With HSE06 + SOC, we obtain for OsSi2 in C2/m an intrinsic thermopower along the most conductive direction at 300 K of 328 uV/K, an intrinsic thermopower along the most conductive direction at 600 K of 223 uV/K, an intrinsic thermopower along the most conductive direction at 900 K of 186 uV/K, an undoped Seebeck coefficient along the second-best conducting direction at 300 K of -222 uV/K, an undoped Seebeck coefficient along the second-best conducting direction at 600 K of -136 uV/K and an undoped Seebeck coefficient along the second-best conducting direction at 900 K of -114 uV/K.

Calculations on Sr2UCu2S5 in C2/m (uniaxial strain ∥ [001]: +3%, transverse dimensions constant) with HSE06 yield a net magnetic moment μ of 0.20 μB per atom.

With r2SCAN, we obtain for Sr6Zn2N in P2_1/c a N_4d(E_F) of Sr in states/(eV·Sr atom) of 0.32, a N_3d(E_F) of Zn in states/(eV·Zn atom) of 0.002 and a N_2p(E_F) of N in states/(eV·N atom) of 0.050.

Calculations on La3CuSnSe7 in P6_3 with r²SCAN+rVV10 yield a shear modulus of elasticity of 27 GPa and a Young's modulus of 70 GPa.

With r2SCAN, we obtain for Mn2PtCu in I-4m2 a net magnetic moment μ of 0.00 μB per atom.

With r²SCAN + SOC, we obtain for Pd4Pt3Ag in C2/m a MCA constant of 3.04 MJ/m³, a magneto-crystalline anisotropy energy E_MCA of 0.33 meV per magnetic atom, a magnetic hardness parameter of 8.11, a theoretical maximum energy product of 12 kJ/m³ and a μ₀M_spin of 0.24 T.

Calculations on LiRaVF6 in C2 with r²SCAN+U yield a calculated bandgap energy of 1.92 eV.

Calculations on Hf2MoRu in P4/mmm with LDA yield a mean density of states in a window of roughly ±0.2 eV centred on E_F of 0.920 states/eV per atom and a mean magnitude of the group velocity on the Fermi surface of 4.837 10⁵ m/s.

Calculations on V(Ga) in 3R-AgGaO2 (chemical potentials set by the host's decomposition products) with r²SCAN with HSE06 band edges yield an energy of formation for net charge +1 with the electron chemical potential at the VBM of 5.97 eV, an energy of formation for net charge -2 with the electron chemical potential at the VBM of 6.86 eV and an energy of formation for net charge -3 with the electron chemical potential at the VBM of 7.91 eV.

With r2SCAN, we obtain for NaZr2AsTe2 in R-3m a mean density of states in a window of roughly ±0.2 eV centred on E_F of 0.303 states/eV per atom.

Calculations on Ca3MoO5 in P63/mmc with r2SCAN yield a formation energy of -2.65 eV atom⁻¹.

With r²SCAN+U, we obtain for TmVO3 in Pnma (at 300 K) a cutoff frequency for 50% of the phonon heat transport of 60 1/cm and a cutoff frequency for 90% of the phonon heat transport of 273 1/cm.

Calculations on TiPd2Au4 in C2/m with PET-MAD-S 1.6 (machine-learned potential) yield a G_H of 43.08 GPa, a Hill-averaged Young's modulus of 117.2 GPa, a Hill-averaged Poisson ratio of 0.360, a longitudinal sound velocity v_l (polycrystalline) of 3.613 km/s, a polycrystalline shear wave velocity of 1.687 km/s and an elastic-constant Debye temperature T_D of 222.4 K.

With r2SCAN, we obtain for CuAgAu2 in I4/mmm a N_3d(E_F) of Cu in states/(eV·Cu atom) of 0.082, a N_4d(E_F) of Ag in states/(eV·Ag atom) of 0.042 and a N_5d(E_F) of Au in states/(eV·Au atom) of 0.085.

With r²SCAN with HSE06's shift, we obtain for a-Hf–Ti–Zr–O (17 at.% Hf, 13 at.% Ti, 3.3 at.% Zr and 66.7 at.% O) (remark: a learned potential made the glass) a calculated Tauc band gap of 4.280 eV and a refractive index at 633 nm of 2.201.

Calculations on In3AlAs3Sb in R3m with vdW-DF2 yield a compression modulus of 37 GPa.

Calculations on neutral V(Li) in KLiWO4·H2O in Pbca (under lithium-rich conditions) with r2SCAN yield an unrelaxed defect formation energy of 6.40 eV and a net magnetic moment change Δμ of 1 Bohr magnetons.

Calculations on RbSb(CO3)2 in C2/c with r2SCAN yield a hole effective mass at 2° from the a axis of 2.4 m_e, a b-axis hole effective mass of 3.3 m_e and a m_h at 2° to the (001) plane normal of 24 m_e.

Calculations on the Mo6Ag(001) surface in Fmmm (d_slab = 15.8 Å) with PET-OMAD-S (machine-learned potential) yield an E_surf of 3.05 J/m2.

With r²SCAN+rVV10, we obtain for a-Zr–Al–Hf–Y–O–N (17.5 at.% Zr, 11.5 at.% Al, 4.1 at.% Hf, 4.1 at.% Y, 55.3 at.% O and 7.5 at.% N) (remark: a learned potential made the glass) a Cahill minimum lattice thermal conductivity at 300 K of 1.1 W/m·K, a Cahill–Pohl κ_min(T → ∞) of 1.3 W/m·K, a longitudinal sound velocity v_l of 5.95 km/s and a transverse sound velocity v_t of 3.08 km/s.

Calculations on KCdClBr2 in P21/m with PBEsol yield a lowest zone-center optical phonon frequency (negative if imaginary) of 39.66 1/cm, a relative permittivity ε_r (electronic contribution, averaged over directions) of 3.365 and a static refractive index n(0) averaged over directions of 1.834.

With HSE06 + SOC, we obtain for conduction electrons in Pb3ZrTi2O9 in Cm a maximum S²σ/τ at 300 K of 14 ×10¹⁰ W/(m K² s), a maximum S²σ/τ at 600 K of 32 ×10¹⁰ W/(m K² s) and a maximum S²σ/τ at 900 K of 47 ×10¹⁰ W/(m K² s).

With r²SCAN+rVV10 and r²SCAN, we obtain for ordered CuGa0.5Al0.5Te2 in I-4 an electron–LO-phonon coupling constant α_e of 0.151, a binding energy of the electron polaron of 4.4 meV, a polaron effective mass m*_p (electron) of 0.24 m_e, a Fröhlich electron-phonon coupling parameter for holes of 0.193, a hole-polaron binding energy E_b of 5.7 meV and an average LO phonon energy of 29 meV.

Calculations on Na2CeBr6 in R-3 with r²SCAN + SOC yield a magnitude of the valence-band spin splitting of 0.00 meV, a spin-splitting coefficient α_VB of 0.00 eV Å, an energy separation of the spin-split conduction bands of 0.00 meV and a CB spin-splitting coefficient α of 0.00 eV Å.

Calculations on InBiSe2 in C2/c (on the lattice of InBiS2) with r2SCAN yield a calculated bandgap energy of 0.00 eV.

Calculations on Zr3TlIn2 in P4/mmm with r2SCAN yield a real dielectric function ε_1(633 nm) of 2.3 and an imaginary part of the dielectric function at 633 nm of 17.

With HSE06 + SOC, we obtain for ordered Cd0.8Zn0.2Se in R3m a σ/τ at zero doping and T = 900 K of 0.00054 ×10¹⁸ per Ω m s.

Calculations on α2-Ti3Al with r2SCAN yield an elongation of the equilibrium morphology of 1.04, a flatness of the minimum-surface-energy crystal shape of 1, a percentage area of the main crystallographic form in the equilibrium habit of 48.5 %, a Wulff-averaged surface energy of 2.18 J/m2, an E_f of a 5 nm nanoparticle of -0.016 eV atom⁻¹ and a degree of sphericity of the equilibrium crystal habit of 0.96.

With r2SCAN, we obtain for ZnZr4N2S in P-6m2 a Fermi-level density of states of 0.30 per eV per atom.

Calculations on BaPb in Cmcm with r2SCAN yield a N_5d(E_F) of Ba in states/(eV·Ba atom) of 0.27, a N_6s(E_F) of Pb in states/(eV·Pb atom) of 0.026 and a N_6p(E_F) of Pb in states/(eV·Pb atom) of 0.20.

Calculations on Ba2AgAl4Si3 in P-4m2 with r2SCAN yield an ε″ (interband, 0.5 eV) of 64, an ε″ (interband, 0.75 eV) of 34, an ε″ (interband, 1 eV) of 28, an ε″ (interband, 1.25 eV) of 23, an ε″ (interband, 1.5 eV) of 25 and an ε″ (interband, 2 eV) of 20.

With PET-OMat-S (machine-learned potential), we obtain for BeZn3S4 in P-43m a compression modulus of 74 GPa.